Simulation summary

With r²SCAN, we obtain for the F-N pair (FO–NO) in wurtzite ZnO (P6_3mc, no. 186) a binding energy of the complex for F_O (q = +1) + N_O (q = 0) ⇌ (F_O-N_O) (q = +1) (positive means attraction) of 0.13 eV and a binding energy of the complex for F_O (q = +1) + N_O (q = -1) ⇌ (F_O-N_O) (q = 0) (positive means attraction) of 0.53 eV.